First-principles data

Hf2Mn3Ge (P63/mmc) / r²SCAN / volume of the unit cell 193.1 Å³ / number of formula units Z 2 / volume per atom 16.09 Å³
L12 AgPd3 / PBE / volume of the unit cell (Z = 1) 63.38 Å³